## simmonsite (Na₂LiAlF₆), (010) surface, F-terminated, with F beneath
r²SCAN results
position of filled surface states above the valence band edge: 1.06 eV
depth of empty surface states below the conduction band minimum: 0.50 eV
direction-averaged surface stress (tensile positive): -0.1 N/m